Calculated properties

BaFeF5 (P21/c), at 300 K
functional: r2SCAN+U
wavenumber below which vibrational modes carry 50% of the heat current: 36 cm⁻¹
wavenumber below which vibrational modes carry 90% of the heat current: 87 cm⁻¹

MgH2Se2O8 (P21/c), at 300 K
functional: DFT-r2SCAN
wavenumber below which vibrational modes carry 90% of the heat current: 193 cm⁻¹

chalcopyrite LiInTe2 (I-42d), at 300 K
functional: r2SCAN+rVV10
wavenumber below which vibrational modes carry 50% of the heat current: 25 cm⁻¹
wavenumber below which vibrational modes carry 90% of the heat current: 55 cm⁻¹

γ-iron oxyhydroxide (Cmc2₁), at 600 K
functional: r2SCAN+U+rVV10
wavenumber below which vibrational modes carry 50% of the heat current: 80 cm⁻¹
wavenumber below which vibrational modes carry 90% of the heat current: 270 cm⁻¹

MgV2O5 (Cmcm), at 300 K
functional: r2SCAN+U
wavenumber below which vibrational modes carry 50% of the heat current: 61 cm⁻¹
wavenumber below which vibrational modes carry 90% of the heat current: 415 cm⁻¹

CaSnS₂F (P4/nmm), at 300 K
functional: r2SCAN+rVV10
wavenumber below which vibrational modes carry 50% of the heat current: 91 cm⁻¹
wavenumber below which vibrational modes carry 90% of the heat current: 213 cm⁻¹

scandium niobate (C2/m), at 300 K
functional: DFT-r2SCAN
wavenumber below which vibrational modes carry 50% of the heat current: 75 cm⁻¹
wavenumber below which vibrational modes carry 90% of the heat current: 283 cm⁻¹

platinum disulfide (R3̄m), at 300 K
functional: r2SCAN+rVV10
wavenumber below which vibrational modes carry 50% of the heat current: 82 cm⁻¹
wavenumber below which vibrational modes carry 90% of the heat current: 135 cm⁻¹